Calculated properties

CsLaGeI₆ [P312, No. 149] was studied in r2SCAN+rVV10, where its cell volume (Z = 1) equals 441.4 Å³ and its volume per atom equals 49.05 Å³.

Zr₂FeSi₂ [P4/mbm, No. 127] was studied in PBEsol, where its unit-cell volume (Z = 2) equals 156.2 Å³.

Within r2SCAN, WOs2Zn [Fm-3m] is found to have a unit-cell volume of 229.8 Å³, a number of atoms in the cell of 16 and a volume per atom of 14.36 Å³.

Within PBEsol, V₂WCr₃ [Cmmm, No. 65] is found to have a unit cell volume of 149.7 Å³ and a number of atoms in the cell of 12.

LaRh₃PtB [P6/mmm, No. 191] was studied in r2SCAN, where its unit cell volume equals 190.4 Å³ and its number of atoms in the cell equals 12.

D0a Cu₃Al was studied in PBE, where its cell volume V equals 100.4 Å³, its number of formula units Z equals 2 and its volume per atom equals 12.55 Å³.

Within PET-OMat-S (machine-learned potential), Si₅C₃ [Cm, No. 8] is found to have a unit-cell volume (16 atoms) of 205.3 Å³.

B2 AuMg was studied in revPBE, where its unit-cell volume (2 atoms) equals 36.97 Å³ and its volume per atom equals 18.48 Å³.

BaAl2ZrO6 [C2/c] was studied in r2SCAN, where its cell volume V (80 atoms) equals 1129 Å³.

Zr2Cr3Si5 [Ima2] was studied in r2SCAN, where its volume of the conventional unit cell equals 621.2 Å³ and its number of formula units Z equals 4.

Within r2SCAN, TaSi [P213] is found to have a unit cell volume of 126.5 Å³ and a number of atoms in the cell of 8.

Within r2SCAN+U, SrCoGe2O6 [C2/c] is found to have a cell volume V of 504.4 Å³ and a number of formula units Z of 4.